r2SCAN+rVV10 predicts that 155Gd Mössbauer spectroscopy of orthorhombic GdCl3 (gadolinium chloride) (space group Cmcm) has a Gd Mössbauer isomer shift with respect to a source in SmPd3 of 0.61 mm/s, a quadrupolar coupling constant at the Gd nucleus of -4.12 mm/s, a principal EFG component Vzz at the Gd site of -9.37 ×10²¹ V/m² and a Gd quadrupolar asymmetry parameter ηQ of 0.21.